Computed values

| crystal | space group | case | experiment | functional | remark | computed E_g [eV] |
|---|---|---|---|---|---|---|
| InGa3P2Sb2 | Cmm2 | +3% uniaxial strain along [100], other dimensions held | - | N12 | doubtful: the gap is so narrow that the bands may be crossed or inverted | 0.02 |
| Cd3Mg5S4Se4 | P3m1 | - | - | HSE06 | - | 2.36 |
| ZnCm₂(SO₄)₂(TeO₃)₂ | P-1 | - | - | HSE06 | - | 5.83 |
| CaAuAs | P63/mmc | - | - | HSE06 | - | 0.00 |
| 3R-AlCuO₂ | - | - | - | DD-RSH-CAM | - | 4.24 |
| Cu₂GaLuS₄ | I-4 | - | - | r2SCAN | - | 1.74 |
| ordered CaTe₀.₂Se₀.₈ | Immm | - | - | BLYP | - | 2.12 |
| zinc-blende InAs | F-43m | start: HSE06 | band gap 0.36 eV (zinc blende) | GW (G0W0 from HSE06) | - | 0.52 |
| Ca6HfO8 | Fm-3m | - | - | HSE06 | - | 5.85 |
| CI4 | I-42m | +1.6% uniaxial strain along [110] | - | r²SCAN+D3(BJ) | - | 1.05 |
| CrCuGeS₄ | Imma | - | - | HSE06 | - | 0.78 |
| TiMo2P | I-42m | - | - | r2SCAN | - | 0.00 |